DFT results

| Crystal | Space group | System | Functional | Surface electron affinity [eV] |
|---|---|---|---|---|
| cubic yttrium oxyfluoride(211) | F-43m | half a plane of YOF termination above YOF, from the bulk band edges | DFT (r2SCAN) | 0.36 |